DFT results

rev-vdW-DF2 run on niobium ruthenium germanide (NbRuGe) (P-6m2, hexagonal) finished: unit cell volume = 47.04 Å³, number of atoms in the cell = 3, volume per atom = 15.68 Å³
r2SCAN+rVV10 run on PtGaTaTe5 (P63mc) finished: conventional cell volume (16 atoms) = 443.4 Å³
r2SCAN run on Zr-Cu-Ru-Rh compound Zr8CuRuRh2 (I4/mmm, tetragonal) finished: unit cell volume (24 atoms) = 461.6 Å³
HSE06 run on ErAlB2O6 (R-3) finished: cell volume (hexagonal axes, Z = 3) = 290.5 Å³
r2SCAN run on Be2CuBS4 (I-4, tetragonal) finished: volume of the conventional unit cell = 228.8 Å³, number of formula units Z = 2
SevenNet-l3i5 (machine-learned potential) run on yttrium lead carbide (Y2PbC) (P63/mmc, hexagonal) finished: volume of the unit cell (8 atoms) = 183.6 Å³
r2SCAN+U run on AlFeAs2O8 (Pmmm, orthorhombic) finished: volume of the conventional unit cell (12 atoms) = 113.0 Å³
MEAM (force field) run on Fe-Co compound FeCo5 (P4/mmm, tetragonal) finished: unit cell volume = 67.35 Å³, number of atoms in the cell = 6
MACE-MPA-0 (machine-learned potential) run on Sr2ScTiO6 (Fm-3m) finished: cell volume V = 526.1 Å³, number of atoms in the cell = 40
PBEsol run on ZrGe3O8 (Pmmm, orthorhombic) finished: cell volume V = 124.3 Å³, number of formula units Z = 1
SevenNet-l3i5 (machine-learned potential) run on nickel hydride (Ni2H) (R-3m, rhombohedral) finished: unit cell volume (hexagonal axes, Z = 3) = 70.63 Å³
LDA run on aluminum gallium hydride (Al3GaH12) (R-3m, rhombohedral) finished: unit cell volume (hexagonal axes, 48 atoms) = 539.0 Å³
PBE run on zirconium oxide (ZrO2) (P3121, trigonal) finished: cell volume (Z = 3) = 230.3 Å³, volume per atom = 25.59 Å³
optPBE-vdW run on HgCd4SeTe4 (Imm2, orthorhombic) finished: cell volume V = 709.5 Å³, number of atoms in the cell = 20
r2SCAN+SOC run on tetragonal YSi2 finished: unit cell volume = 230.2 Å³, number of formula units Z = 4
PBEsol run on cobalt palladium nickel nitride (CoPdNi2N) (P4/mmm, tetragonal) (remark: not the ground state) finished: volume of the conventional unit cell (5 atoms) = 52.41 Å³